First-principles data

GeSi2S6 in No. 15
functional: DFT-r2SCAN
stiffness matrix element C44: 19.7 GPa
stiffness matrix element C55: 24.2 GPa
stiffness matrix element C66: 40.4 GPa
stiffness matrix element C15: 10.4 GPa
stiffness matrix element C25: 7.5 GPa
stiffness matrix element C35: -3.2 GPa

MgAl2Te4 in No. 111
functional: r²SCAN+rVV10
valence-band separation E_v1 − E_v2: 0.00 eV

Sr2NbN3 in No. 15, N self-interstitial (N_i)
functional: r²SCAN with HSE06 band edges
remark: further charges may be stable
full width at half maximum of the emission band at 300 K for hole capture at charge -1: 0.55 eV

Na3Np4O12 in No. 15
functional: DFT-r2SCAN
shortest Np–O distance: 1.94 Å
shortest Na–O distance: 2.35 Å

RhNiCu2Al4 in No. 74
functional: DFT-HSE06
remark: doubtful: it includes the strain energy of another functional's geometry
E_f: -0.64 eV atom⁻¹

Ta3VC4 in No. 221
functional: DFT-r2SCAN
E_f: -0.67 eV atom⁻¹

Sr2Rh5Zn5 in Pmmm
functional: DFT-r2SCAN
electronic density of states at the Fermi level N(E_F): 0.41 per eV per atom

Sc4MoWN8 in No. 22
functional: DFT-HSE06
volumetric mass density: 5.295 g/cm3
average distance from each atom to its closest neighbor: 1.925 Å
unit cell dimension a: 6.247 Å
lattice parameter b: 9.966 Å
c-axis lattice parameter: 11.52 Å
W–neighbour distance averaged over the 4 closest atoms: 1.847 Å

Ca6HfS8 in Fm-3m, at 300 K
functional: DFT-r2SCAN
median mean free path of heat-carrying phonons: 26 nm
median group velocity v_g of the heat carriers: 2.7 km/s
median lifetime of the phonons responsible for heat conduction: 11 ps

SrSnSiO5 in No. 15
functional: DFT-r2SCAN
highest longitudinal-optic (LO) polar mode frequency: 981 cm^-1

Th2Cu in No. 140
functional: DFT-r2SCAN
V_zz(Th): -41.8 ×10²¹ V/m²
Th quadrupolar asymmetry parameter η_Q: 0.08
Th quadrupolar coupling constant C_Q (absolute value): 3140 MHz
highest NQR transition frequency for Th: 941 MHz
V_zz(Cu): -0.39 ×10²¹ V/m²
Cu quadrupolar asymmetry parameter η_Q: 0.00

CaAg2In in No. 225, at 4.5 GPa
functional: DFT-PBEsol
softest optical mode frequency at q = 0 (negative if unstable): 84.56 cm^-1